Simulation summary

Ni<sub>2</sub>LaGe<sub>2</sub> in #139 was studied in r²SCAN, where its unit cell volume (10 atoms) equals 173.0 Å³ and its volume per atom equals 17.30 Å³.

Within r²SCAN, Co<sub>3</sub>GdBaB<sub>3</sub>F in #129 is found to have a unit cell volume of 244.3 Å³ and a number of atoms in the cell of 18.

Within GGA-PBEsol, Al<sub>2</sub>Au<sub>2</sub>SeS<sub>3</sub> in #5 is found to have a unit cell volume of 333.3 Å³ and a number of atoms in the cell of 16.

Within MACE-MPA-0 (machine-learned potential), ZrOS in F-43m is found to have a unit cell volume of 192.7 Å³ and a number of atoms in the cell of 12.

Within WC, rutile SnO2 in P42/mnm is found to have a unit cell volume (Z = 2) of 75.51 Å³.

Within HSE, cubic Al<sub>3</sub>Pu (remark: not the ground state) is found to have a unit cell volume of 76.92 Å³ and a number of atoms in the cell of 4.

Sn<sub>3</sub>Hf<sub>5</sub>B in #193 was studied in r²SCAN, where its unit cell volume equals 354.6 Å³ and its number of formula units Z equals 2.

Within MACE-MPA-0 (machine-learned potential), LaBaNS in #29 is found to have a unit cell volume (Z = 4) of 456.8 Å³.

Rh<sub>2</sub>LuCa in #225 was studied in r²SCAN, where its unit cell volume equals 301.3 Å³ and its number of formula units Z equals 4.

NpS in Fm-3m was studied in r²SCAN, where its unit cell volume (Z = 4) equals 181.6 Å³ and its volume per atom equals 22.70 Å³.

AlAsO4 in C2221 was studied in HSE, where its unit cell volume (Z = 4) equals 387.3 Å³.

Within r²SCAN, B19 WIr in Pmma is found to have a unit cell volume (Z = 2) of 59.48 Å³ and a volume per atom of 14.87 Å³.

Within r²SCAN+U, KBa<sub>2</sub>CoO<sub>6</sub> in #72 is found to have a unit cell volume of 665.6 Å³ and a number of formula units Z of 4.

Within r²SCAN, NaFeO6Br in P312 is found to have a unit cell volume of 104.5 Å³ and a number of formula units Z of 1.

NbTeCl in #160 was studied in r²SCAN+rVV10, where its unit cell volume (hexagonal axes, Z = 3) equals 212.8 Å³.

Within GGA-PBEsol, HfZr2Ru4Ge2Si2 in Immm is found to have a unit cell volume of 345.0 Å³, a number of atoms in the cell of 22 and a volume per atom of 15.68 Å³.